{"compound": "Hf8Al", "space_group": "I4/mmm", "method": "r2SCAN meta-GGA", "reflectance at a wavelength of 450 nm [%]": 48, "reflectance at a wavelength of 550 nm [%]": 54, "reflectance at a wavelength of 633 nm [%]": 60, "reflectance at a wavelength of 650 nm [%]": 61}
{"compound": "monoclinic AgOs2O2Br6", "space_group": "Cm", "method": "r2SCAN+rVV10", "reflectance at a wavelength of 450 nm [%]": 30, "reflectance at a wavelength of 550 nm [%]": 33, "reflectance at a wavelength of 633 nm [%]": 32, "reflectance at a wavelength of 650 nm [%]": 32}
{"compound": "trigonal Zr4Ga2CN", "space_group": "P-3m1", "method": "r2SCAN meta-GGA", "reflectance at a wavelength of 450 nm [%]": 51, "reflectance at a wavelength of 550 nm [%]": 52, "reflectance at a wavelength of 633 nm [%]": 53, "reflectance at a wavelength of 650 nm [%]": 53}
{"compound": "tetragonal La-Ag-Sn compound LaAg2Sn2", "space_group": "P4/nmm", "method": "r2SCAN meta-GGA", "reflectance at a wavelength of 450 nm [%]": 52, "reflectance at a wavelength of 550 nm [%]": 52, "reflectance at a wavelength of 633 nm [%]": 54, "reflectance at a wavelength of 650 nm [%]": 54}
{"compound": "monoclinic La4SbPTe2", "space_group": "P2/m", "method": "r2SCAN+rVV10", "reflectance at a wavelength of 450 nm [%]": 30, "reflectance at a wavelength of 550 nm [%]": 29, "reflectance at a wavelength of 633 nm [%]": 26, "reflectance at a wavelength of 650 nm [%]": 24}
{"compound": "CuAu6Zn2", "space_group": "P42/mnm", "method": "r2SCAN meta-GGA", "reflectance at a wavelength of 450 nm [%]": 52, "reflectance at a wavelength of 550 nm [%]": 70, "reflectance at a wavelength of 633 nm [%]": 87, "reflectance at a wavelength of 650 nm [%]": 88}
{"compound": "MnAlO4", "space_group": "I41md", "method": "r2SCAN+U", "reflectance at a wavelength of 450 nm [%]": 24, "reflectance at a wavelength of 550 nm [%]": 22, "reflectance at a wavelength of 633 nm [%]": 19, "reflectance at a wavelength of 650 nm [%]": 19}
{"compound": "tetragonal Nb5GaSb2 (niobium gallium antimonide)", "space_group": "I4/mcm", "method": "r2SCAN meta-GGA", "reflectance at a wavelength of 450 nm [%]": 51, "reflectance at a wavelength of 550 nm [%]": 54, "reflectance at a wavelength of 633 nm [%]": 57, "reflectance at a wavelength of 650 nm [%]": 57}
{"compound": "BaCaRh2Ge2", "space_group": "P4mm", "method": "r2SCAN+rVV10", "reflectance at a wavelength of 450 nm [%]": 36, "reflectance at a wavelength of 550 nm [%]": 47, "reflectance at a wavelength of 633 nm [%]": 52, "reflectance at a wavelength of 650 nm [%]": 52}
{"compound": "FePd5Cu4", "space_group": "P4/mmm", "method": "r2SCAN meta-GGA", "reflectance at a wavelength of 450 nm [%]": 57, "reflectance at a wavelength of 550 nm [%]": 61, "reflectance at a wavelength of 633 nm [%]": 66, "reflectance at a wavelength of 650 nm [%]": 67}
{"compound": "orthorhombic La-Pt-In compound La2Pt2In", "space_group": "Cmmm", "method": "r2SCAN meta-GGA", "reflectance at a wavelength of 450 nm [%]": 42, "reflectance at a wavelength of 550 nm [%]": 45, "reflectance at a wavelength of 633 nm [%]": 49, "reflectance at a wavelength of 650 nm [%]": 50}
{"compound": "tetragonal BaAu2SnSi (barium gold tin silicide)", "space_group": "P4/nmm", "method": "r2SCAN meta-GGA", "reflectance at a wavelength of 450 nm [%]": 49, "reflectance at a wavelength of 550 nm [%]": 50, "reflectance at a wavelength of 633 nm [%]": 46, "reflectance at a wavelength of 650 nm [%]": 48}
{"compound": "orthorhombic Ba-La-In compound Ba2LaIn3", "space_group": "Cmmm", "method": "r2SCAN meta-GGA", "reflectance at a wavelength of 450 nm [%]": 56, "reflectance at a wavelength of 550 nm [%]": 64, "reflectance at a wavelength of 633 nm [%]": 63, "reflectance at a wavelength of 650 nm [%]": 63}
{"compound": "tetragonal Ba-Au-Ga-Sn compound BaAu2GaSn", "space_group": "P4/nmm", "method": "r2SCAN meta-GGA", "reflectance at a wavelength of 450 nm [%]": 50, "reflectance at a wavelength of 550 nm [%]": 60, "reflectance at a wavelength of 633 nm [%]": 60, "reflectance at a wavelength of 650 nm [%]": 60}
{"compound": "tetragonal Y2Rh5AlB2 (yttrium rhodium aluminum boride)", "space_group": "P4/mbm", "method": "r2SCAN meta-GGA", "reflectance at a wavelength of 450 nm [%]": 45, "reflectance at a wavelength of 550 nm [%]": 48, "reflectance at a wavelength of 633 nm [%]": 48, "reflectance at a wavelength of 650 nm [%]": 48}
{"compound": "Rh3Zn4", "space_group": "R-3", "method": "r2SCAN meta-GGA", "reflectance at a wavelength of 450 nm [%]": 52, "reflectance at a wavelength of 550 nm [%]": 57, "reflectance at a wavelength of 633 nm [%]": 57, "reflectance at a wavelength of 650 nm [%]": 57}
{"compound": "tetragonal Ta-V-Ru compound TaV2Ru3", "space_group": "P4/mmm", "method": "r2SCAN meta-GGA", "reflectance at a wavelength of 450 nm [%]": 65, "reflectance at a wavelength of 550 nm [%]": 63, "reflectance at a wavelength of 633 nm [%]": 62, "reflectance at a wavelength of 650 nm [%]": 61}
{"compound": "tetragonal V-Ni-Pd compound VNi4Pd3", "space_group": "I4/mmm", "method": "r2SCAN meta-GGA", "reflectance at a wavelength of 450 nm [%]": 70, "reflectance at a wavelength of 550 nm [%]": 72, "reflectance at a wavelength of 633 nm [%]": 72, "reflectance at a wavelength of 650 nm [%]": 72}
{"compound": "monoclinic SbN2Te2", "space_group": "C2/m", "method": "r2SCAN+rVV10", "reflectance at a wavelength of 450 nm [%]": 45, "reflectance at a wavelength of 550 nm [%]": 37, "reflectance at a wavelength of 633 nm [%]": 26, "reflectance at a wavelength of 650 nm [%]": 27}
{"compound": "hexagonal Hf4AuGeN2", "space_group": "P-6m2", "method": "r2SCAN meta-GGA", "reflectance at a wavelength of 450 nm [%]": 57, "reflectance at a wavelength of 550 nm [%]": 51, "reflectance at a wavelength of 633 nm [%]": 58, "reflectance at a wavelength of 650 nm [%]": 60}
{"compound": "La2Ni4GaAl", "space_group": "P-3m1", "method": "r2SCAN meta-GGA", "reflectance at a wavelength of 450 nm [%]": 50, "reflectance at a wavelength of 550 nm [%]": 54, "reflectance at a wavelength of 633 nm [%]": 56, "reflectance at a wavelength of 650 nm [%]": 55}
{"compound": "tetragonal MgNiSi (magnesium nickel silicide)", "space_group": "I4/mmm", "method": "r2SCAN meta-GGA", "reflectance at a wavelength of 450 nm [%]": 42, "reflectance at a wavelength of 550 nm [%]": 44, "reflectance at a wavelength of 633 nm [%]": 50, "reflectance at a wavelength of 650 nm [%]": 53}
{"compound": "Sc4SbP2", "space_group": "Cmcm", "method": "r2SCAN meta-GGA", "reflectance at a wavelength of 450 nm [%]": 42, "reflectance at a wavelength of 550 nm [%]": 41, "reflectance at a wavelength of 633 nm [%]": 37, "reflectance at a wavelength of 650 nm [%]": 36}
{"compound": "orthorhombic Ni5Si2 (nickel silicide)", "space_group": "Cccm", "method": "r2SCAN meta-GGA", "reflectance at a wavelength of 450 nm [%]": 49, "reflectance at a wavelength of 550 nm [%]": 59, "reflectance at a wavelength of 633 nm [%]": 59, "reflectance at a wavelength of 650 nm [%]": 59}